Computed values

## Pt0.746Ag0.254 (Fm-3m), disordered solid solution
r2SCAN meta-GGA results
average NN distance d(Ag–Ag): 2.79 Å
mean nearest-neighbor Ag–Pt bond distance: 2.83 Å
average NN distance d(Pt–Pt): 2.80 Å

## GaP0.622Sb0.378 (F-43m), disordered solid solution
r²SCAN+rVV10 results
mean nearest-neighbor Ga–Sb bond distance: 2.59 Å
mean nearest-neighbor Ga–P bond distance: 2.39 Å

## Bi0.875Lu0.125VO4 (I4_1/amd), disordered solid solution
r2SCAN meta-GGA results
mean nearest-neighbor Lu–O bond distance: 2.35 Å
mean nearest-neighbor Bi–O bond distance: 2.44 Å

## Cu2Cd0.5Mn0.5SiS4 (Pmn2_1), disordered solid solution
r2SCAN meta-GGA results
mean nearest-neighbor Cd–S bond distance: 2.54 Å
mean nearest-neighbor Mn–S bond distance: 2.43 Å

## Gd1.75La0.25O3 (Ia-3), disordered solid solution
r2SCAN meta-GGA results
mean nearest-neighbor La–O bond distance: 2.42 Å
mean nearest-neighbor Gd–O bond distance: 2.33 Å

## Sr2V0.267Fe0.733O4 (I4/mmm), disordered solid solution
r²SCAN+U results
mean nearest-neighbor V–O bond distance: 1.89 Å
mean nearest-neighbor Fe–O bond distance: 1.96 Å

## Mg0.636Zn0.364Te (P63mc), random alloy
r²SCAN+rVV10 results
mean nearest-neighbor Mg–Te bond distance: 2.78 Å
mean nearest-neighbor Zn–Te bond distance: 2.66 Å

## Cu0.254Ni0.746 (Fm-3m), disordered solid solution
r2SCAN meta-GGA results
average NN distance d(Ni–Ni): 2.47 Å
mean nearest-neighbor Ni–Cu bond distance: 2.49 Å
average NN distance d(Cu–Cu): 2.48 Å

## Ti0.75Zr0.25Si2 (Cmcm), random alloy
r2SCAN meta-GGA results
mean nearest-neighbor Ti–Si bond distance: 2.69 Å
mean nearest-neighbor Zr–Si bond distance: 2.74 Å

## AgIn0.875Ga0.125Se2 (I-42d), random alloy
r²SCAN+rVV10 results
mean nearest-neighbor In–Se bond distance: 2.60 Å
mean nearest-neighbor Ga–Se bond distance: 2.43 Å

## HfS1.125Se1.875 (P2_1/m), disordered solid solution
r²SCAN+rVV10 results
mean nearest-neighbor Hf–Se bond distance: 2.76 Å
mean nearest-neighbor Hf–S bond distance: 2.69 Å
average NN distance d(Se–Se): 2.36 Å
mean nearest-neighbor Se–S bond distance: 2.23 Å
average NN distance d(S–S): 2.08 Å

## ZrMn0.25Ir0.75Ge (Pnma), disordered solid solution
r2SCAN meta-GGA results
mean nearest-neighbor Ir–Ge bond distance: 2.53 Å
mean nearest-neighbor Mn–Ge bond distance: 2.53 Å

## LaCu0.75Ga0.25O3 (R-3c), random alloy
r2SCAN meta-GGA results
mean nearest-neighbor Cu–O bond distance: 1.96 Å
mean nearest-neighbor Ga–O bond distance: 1.96 Å

## W0.5Rh0.5O2 (P42/mnm), random alloy
r²SCAN+U results
mean nearest-neighbor W–O bond distance: 1.99 Å
mean nearest-neighbor Rh–O bond distance: 2.02 Å

## Zn0.5Ni0.5WO4 (P2/c), disordered solid solution
r²SCAN+U results
mean nearest-neighbor Ni–O bond distance: 2.07 Å
mean nearest-neighbor Zn–O bond distance: 2.10 Å

## Zr0.95Ti0.05O2 (P21/c), random alloy
r2SCAN meta-GGA results
mean nearest-neighbor Zr–O bond distance: 2.16 Å
mean nearest-neighbor Ti–O bond distance: 2.10 Å